First-principles data

Compound  Symmetry  Functional  Result
Au1 Ba1 Si3 Sr1  Fmmm  DFT (r2SCAN)  field gradient Vzz (Ba) -6.17 ×10²¹ V/m²; field gradient's asymmetry (Ba) 0.66; quadrupole coupling size (Ba) 35.2 MHz; highest NQR line (Ba) 18.8 MHz; field gradient Vzz (Sr) -1.60 ×10²¹ V/m²; field gradient's asymmetry (Sr) 0.25
Ag1 C1 Sc3  R3̄c  DFT (r2SCAN)  field gradient Vzz (C) 0.01 ×10²¹ V/m²
Ca5 F1 P3  P6₃/mcm  DFT (r2SCAN)  field gradient Vzz (P) -1.72 ×10²¹ V/m²; field gradient's asymmetry (P) 0.84; field gradient Vzz (F) 2.39 ×10²¹ V/m²; field gradient's asymmetry (F) 0.00
Eu2PBr  R-3m  r²SCAN+rVV10  field gradient Vzz (Eu) 5.70 ×10²¹ V/m²; field gradient's asymmetry (Eu) 0.00; quadrupole coupling size (Eu) 125 MHz; highest NQR line (Eu) 37.4 MHz; field gradient Vzz (P) 1.25 ×10²¹ V/m²; field gradient's asymmetry (P) 0.00
C₁₄H₆BiClN₂O₄  P1̄  r²SCAN+rVV10  field gradient Vzz (Bi) -24.6 ×10²¹ V/m²; field gradient's asymmetry (Bi) 0.56; quadrupole coupling size (Bi) 251 MHz; highest NQR line (Bi) 40.8 MHz; field gradient Vzz (Cl) 15.8 ×10²¹ V/m²; field gradient's asymmetry (Cl) 0.05
Pd2 Pt1 Y1  P4/mmm  DFT (r2SCAN)  field gradient Vzz (Y) 1.71 ×10²¹ V/m²; field gradient's asymmetry (Y) 0.00; field gradient Vzz (Pd) -8.89 ×10²¹ V/m²; field gradient's asymmetry (Pd) 0.03; quadrupole coupling size (Pd) 142 MHz; highest NQR line (Pd) 42.5 MHz
As1 La4 Sb2 Te1  P2/m  r²SCAN+rVV10  field gradient Vzz (As) -0.96 ×10²¹ V/m²; field gradient's asymmetry (As) 0.90; quadrupole coupling size (As) 7.22 MHz; highest NQR line (As) 4.07 MHz; field gradient Vzz (Te) -2.15 ×10²¹ V/m²; field gradient's asymmetry (Te) 0.34
As1 In3 Te3  Cm  r²SCAN+rVV10  field gradient Vzz (As) 2.42 ×10²¹ V/m²; field gradient's asymmetry (As) 0.36; quadrupole coupling size (As) 18.2 MHz; highest NQR line (As) 9.29 MHz
In1 Pd3 Sr3  Cmcm  DFT (r2SCAN)  field gradient Vzz (In) 15.6 ×10²¹ V/m²; field gradient's asymmetry (In) 0.28; quadrupole coupling size (In) 290 MHz; highest NQR line (In) 48.1 MHz
C1 Fe1 K2 O7 P1  P2₁/m  r²SCAN+U  field gradient Vzz (K) 1.56 ×10²¹ V/m²; field gradient's asymmetry (K) 0.37; quadrupole coupling size (K) 2.27 MHz; highest NQR line (K) 1.16 MHz; field gradient Vzz (Fe) 4.78 ×10²¹ V/m²; field gradient's asymmetry (Fe) 0.33
Mn1 Nd1 O1 P1  P4/nmm  DFT (r2SCAN)  field gradient Vzz (Mn) 3.02 ×10²¹ V/m²; field gradient's asymmetry (Mn) 0.00; quadrupole coupling size (Mn) 24.1 MHz; highest NQR line (Mn) 7.23 MHz; field gradient Vzz (P) -1.90 ×10²¹ V/m²; field gradient's asymmetry (P) 0.00
Ca1 Ir1 P2 Ru1  I4̄m2  DFT (r2SCAN)  field gradient Vzz (P) 3.25 ×10²¹ V/m²; field gradient's asymmetry (P) 0.75
Cs2CeAc2S6  C2/m  r²SCAN+rVV10  field gradient Vzz (Cs) -9.73 ×10²¹ V/m²; field gradient's asymmetry (Cs) 0.14; quadrupole coupling size (Cs) 0.807 MHz; highest NQR line (Cs) 0.173 MHz; field gradient Vzz (Ce) 6.72 ×10²¹ V/m²; field gradient's asymmetry (Ce) 0.19
Ga2 Mg1 Zn2  I4/mmm  DFT (r2SCAN)  field gradient Vzz (Mg) 0.73 ×10²¹ V/m²; field gradient's asymmetry (Mg) 0.00; quadrupole coupling size (Mg) 3.49 MHz; highest NQR line (Mg) 1.05 MHz; field gradient Vzz (Zn) -5.71 ×10²¹ V/m²; field gradient's asymmetry (Zn) 0.00
trirutile Fe₂TeO₆  -  r²SCAN+U  field gradient Vzz (Fe) 2.21 ×10²¹ V/m²; field gradient's asymmetry (Fe) 0.20; field gradient Vzz (Te) -2.55 ×10²¹ V/m²; field gradient's asymmetry (Te) 0.98
Mg2 Pd2 Sc1 Zn1  Pmc2₁  DFT (r2SCAN)  field gradient Vzz (Sc) 1.34 ×10²¹ V/m²; field gradient's asymmetry (Sc) 0.74; quadrupole coupling size (Sc) 7.10 MHz; highest NQR line (Sc) 1.43 MHz; field gradient Vzz (Zn) 2.73 ×10²¹ V/m²; field gradient's asymmetry (Zn) 0.92